Computed values

We ran r²SCAN on rhombohedral KYbS2 (space group R-3m) and found that its magnitude of the S quadrupole coupling constant is 2.79 MHz and its frequency of the uppermost S NQR line is 1.40 MHz.
We ran r²SCAN on tetragonal NiRhPtAl (space group I-4m2) and found that its fractional change in magnetic moment per fractional change in volume is 0.90 and its modulus of hydrostatic compression is 220 GPa.
When Sc2CuAg (space group P4/mmm) is calculated with r²SCAN, the mean imaginary dielectric constant ε₂ due to interband transitions at wavelengths of 800 to 2500 nm is 18.
When cubic cesium tetrathioarsenate (space group I-43m) is calculated with LDA, the formation energy is -0.93 eV per atom.